Computed values

CuAlTeSe (space group Cc) by r²SCAN → bulk modulus 63 GPa
Ag2HgGeTe4 (space group I-42m) by PET-OMAD-S+D3(BJ) (machine-learned potential) → bulk modulus 51 GPa
CsCo4O8 (space group P63/mmc) by r²SCAN → bulk modulus 59 GPa
Ba3BiN (space group P63/mmc) by r²SCAN+rVV10 → bulk modulus 29 GPa
ScAlO3 (space group R3c) by vdW-DF3-opt2 → bulk modulus 186 GPa [lab value: ScAlO3 (GdFeO3-type perovskite, Pnma): bulk modulus = 218 GPa (isothermal, from high-pressure compression)]
Ti4CuAu (space group P4/mmm) by r²SCAN → bulk modulus 141 GPa
half-Heusler LaPdBi by rVV10 → bulk modulus 69 GPa
Mn2AlSi3B24 (space group Pmn21) by r²SCAN → bulk modulus 165 GPa
Rh2MoAl (space group P4/mmm) by r²SCAN → bulk modulus 252 GPa
ScHfP2 (space group R-3m) by r²SCAN → bulk modulus 125 GPa
Na3Cd5 (space group I-4m2) by r²SCAN+rVV10 → bulk modulus 34 GPa
Sc2SnP (space group R-3m) by r²SCAN → bulk modulus 81 GPa
LiY2Mg10Si (space group P4/nmm) by r²SCAN → bulk modulus 44 GPa
Cs2RbKCl2F2 (space group P2/m) by PET-MAD-S 1.6+D3(BJ) (machine-learned potential) (remark: doubtful: the cell is unstable against strain in DFT) → bulk modulus 19 GPa
LaRuSi2 (space group Cmcm) by r²SCAN → bulk modulus 117 GPa
SrPd2In5 (space group Immm) by r²SCAN → bulk modulus 66 GPa